{"compound": "cupric metaphosphate (CuP2O6)", "space_group": "C2/c", "method": "r2SCAN", "total magnetic moment per formula unit [μB]": 0.00}
{"compound": "Sn2AgNiU2", "space_group": "P-6m2", "method": "SOGGA11", "total magnetic moment [μB/formula unit]": 0.00}